Computed values

formula & space group & theory & remark & result \\
\hline
IrFeCaGe2 & C2, No. 5 & PET-OMat-S (machine-learned potential) & - & volume of the unit cell (30 atoms) 527.0 Å³ \\
Co17La2 & R-3m, No. 166 & PET-OMat-S (machine-learned potential) & - & unit cell volume (hexagonal axes, Z = 3) 750.9 Å³ \\
Pd2AgGa & P4/mmm & r2SCAN+D3(BJ)-ATM & - & unit-cell volume 60.18 Å³; number of atoms in the cell 4; volume per atom 15.04 Å³ \\
Sn4AuPd & P4/mmm, No. 123 & r2SCAN+SOC & - & cell volume 143.3 Å³; number of atoms in the cell 6 \\
Bi2Rb2O5 & Pbam, No. 55 & r²SCAN & - & unit-cell volume 333.4 Å³; number of formula units Z 2 \\
CdHg2STe2 & Cmc21 & r²SCAN & - & unit cell volume (Z = 4) 764.4 Å³; volume per atom 31.85 Å³ \\
SnAuLu & P63mc, No. 186 & PBEsol & - & cell volume 132.4 Å³; number of formula units Z 2 \\
Ni2Si3 & P63/mmc, No. 194 & LDA & - & unit-cell volume 125.6 Å³; number of atoms in the cell 10 \\
Cs2Ba2Mg3C6O18 & R-3, No. 148 & r²SCAN & - & unit cell volume (hexagonal axes) 1279 Å³; number of atoms in the cell 93; volume per atom 13.75 Å³ \\
Pu2LaLiN4 & Cmcm, No. 63 & r²SCAN & - & unit cell volume 455.0 Å³; number of atoms in the cell 32 \\
NbZrGe2 & Immm, No. 71 & PBE & - & unit cell volume (8 atoms) 145.5 Å³; volume per atom 18.19 Å³ \\
Ni3ZrSi2 & P6/mmm, No. 191 & r²SCAN & doubtful & unit-cell volume (Z = 1) 77.37 Å³ \\
VIn3Se4 & I-43m, No. 217 & TM & - & cell volume V (Z = 2) 422.7 Å³ \\
Cd9Ni2Eu & P6/mmm, No. 191 & PBE+U & - & volume of the unit cell (12 atoms) 267.6 Å³ \\
Li3La & Fm-3m & PBEsol & - & volume of the conventional unit cell (16 atoms) 406.9 Å³ \\
Sc2OsAl & P4/mmm & r2SCAN+rVV10 & - & cell volume V 71.08 Å³; number of atoms in the cell 4 \\
Al2Hf6O & Fm-3m, No. 225 & r²SCAN & - & conventional cell volume (36 atoms) 663.5 Å³; volume per atom 18.43 Å³ \\
Sn3TiC4 & P3m1, No. 156 & PBEsol & - & unit cell volume 121.3 Å³; number of atoms in the cell 8 \\
Cu4AuHf & F-43m, No. 216 & r2SCAN+SOC & - & unit cell volume (24 atoms) 325.9 Å³; volume per atom 13.58 Å³ \\
WV3Ti2 & R-3m, No. 166 & HSE12s & doubtful: it relaxed to a cell whose proportions differ from the given one's by over 8% & cell volume (hexagonal axes, Z = 3) 271.5 Å³ \\
AuLi3 & Fm-3m, No. 225 & LDA & - & unit cell volume (Z = 4) 230.7 Å³ \\
LiK2BO3 & C2, No. 5 & r²SCAN & - & unit cell volume (Z = 4) 377.4 Å³ \\
SnHfSr2O6 & P4/mmm, No. 123 & rVV10 & - & unit-cell volume (10 atoms) 141.6 Å³ \\
Ga3Al2Sb5 & R3m & PBE & - & unit-cell volume (hexagonal axes) 901.9 Å³; number of formula units Z 3 \\
Ag4Mg & I4/m, No. 87 & r²SCAN & - & unit cell volume (10 atoms) 174.2 Å³ \\
NiCuKF6 & Pnma, No. 62 & r2SCAN+U & - & conventional cell volume (36 atoms) 516.2 Å³; volume per atom 14.34 Å³ \\
Pt9Ca3K2P7 & P-6, No. 174 & r2SCAN+rVV10 & - & unit-cell volume 359.3 Å³; number of atoms in the cell 21; volume per atom 17.11 Å³ \\
YPtGe & P63/mmc & r²SCAN & - & conventional cell volume (12 atoms) 238.6 Å³ \\
Sc5Ge3 & P63/mcm, No. 193 & r²SCAN & - & unit-cell volume (16 atoms) 321.9 Å³ \\
ZnSnF6 & R-3 & r2SCAN+rVV10 & - & cell volume V (hexagonal axes, Z = 3) 303.8 Å³; volume per atom 12.66 Å³ \\
Sb2S3 (antimony trisulfide) & R-3c, No. 167 & r²SCAN & doubtful: it relaxed to a cell whose proportions differ from the given one's by over 8% & cell volume V (hexagonal axes, Z = 6) 843.8 Å³ \\
TiGeO4 & Cmmm, No. 65 & PBE+U & - & unit cell volume 125.7 Å³; number of atoms in the cell 12 \\